Calculated properties

r2SCAN+D3(BJ) run on TiPt₂Se₄Te₂ (space group P3̄m1, #164), -1% axial strain in the [112̄0] direction finished: lowest ω_opt(Γ) (< 0 if imaginary) = 26.22 1/cm
SevenNet-l3i5 (machine-learned potential) run on CoGaAl₂ (space group Cmcm, #63) finished: lowest ω_opt(Γ) (< 0 if imaginary) = 80.80 1/cm